Computed values

CuPbAsO4 (#2); r2SCAN; cell volume V 214.6 Å³; number of atoms in the cell 14
CoAuCu2Zn4 (Pmmm); PBEsol; cell volume V 102.9 Å³; number of atoms in the cell 8
In2Cu2Hf2Se5S (#6); r2SCAN; cell volume V 288.1 Å³; number of atoms in the cell 12; volume per atom 24.01 Å³
Ga2AlAsSb2 (#44); PET-OMAD-S (machine-learned potential); cell volume V (12 atoms) 319.7 Å³; volume per atom 26.64 Å³